formula & symmetry & method & formation energy per atom [eV atom⁻¹] \\
\hline
RbNaSnO3 & C2/c & r2SCAN & -1.80 \\
triclinic CoP4Sr5 & P-1 & r2SCAN & -1.08 \\